{"formula": "ZnFe2V3O11", "sg": "P-1, triclinic", "xc": "r2SCAN+U", "elastic constant (C45) [GPa]": 0.1, "elastic constant (C46) [GPa]": -2.9, "elastic constant (C56) [GPa]": 1.2}
{"formula": "C8H5CuN7O2", "sg": "P-1, triclinic", "xc": "r2SCAN+rVV10", "elastic constant (C44) [GPa]": 9.2, "elastic constant (C55) [GPa]": 10.2, "elastic constant (C66) [GPa]": 5.6, "elastic constant (C14) [GPa]": -1.0, "elastic constant (C15) [GPa]": 4.8, "elastic constant (C16) [GPa]": 3.5}